DFT results

PBEsol+DMFT run on TiWMoIr in F-43m finished: linear specific heat coefficient γ = 7.144 mJ/(mol K²)
PBEsol+DMFT run on Mo4W in P-1, no. 2 finished: linear specific heat coefficient γ = 6.970 mJ/(mol K²)